First-principles data

TbTe (Fm3̄m)
functional: r2SCAN+rVV10
ε′(633 nm): -2.3
ε″(633 nm): 3.0

Zr₃C₂P (P6₃/mmc)
functional: r²SCAN
ε′(633 nm): 12
ε″(633 nm): 22

Pt₃MgSc₂ (P4/mmm)
functional: r²SCAN
ε′(633 nm): -9.1
ε″(633 nm): 10

AlZn₄Ag₃Ba₂ (P4̄m2)
functional: r²SCAN
ε′(633 nm): -14
ε″(633 nm): 13

Pd4Si (P4/nbm)
functional: r²SCAN
ε′(633 nm): -8.0
ε″(633 nm): 15

WNbSi (Pnma)
functional: r²SCAN
ε′(633 nm): 2.5
ε″(633 nm): 23

Rh₂SmGe₂ (I4/mmm)
functional: r²SCAN
ε′(633 nm): -0.46
ε″(633 nm): 16

LaPt2Si3 (I4/mmm)
functional: r²SCAN
ε′(633 nm): 5.1
ε″(633 nm): 13

Bi₄CaSr (Pm)
functional: r2SCAN+rVV10
ε′(633 nm): -3.9
ε″(633 nm): 16

Ga₂InAgSc₄ (R3̄m)
functional: r²SCAN
ε′(633 nm): 1.5
ε″(633 nm): 20

Mn₂VTa₃ (P4/mmm)
functional: r²SCAN
ε′(633 nm): 8.0
ε″(633 nm): 26

AlCo₂Pr₂ (Immm)
functional: r²SCAN
ε′(633 nm): -3.6
ε″(633 nm): 20

AlMo₂V₅ (I4/mmm)
functional: r²SCAN
ε′(633 nm): -0.74
ε″(633 nm): 24

GaVIr₂ (I4/mmm)
functional: r²SCAN
ε′(633 nm): 18
ε″(633 nm): 29

In₂Zn₃Sr₃ (Cmcm)
functional: r²SCAN
ε′(633 nm): -5.7
ε″(633 nm): 17

Ir₂Rh₆V (C2/m)
functional: r²SCAN
ε′(633 nm): -24
ε″(633 nm): 42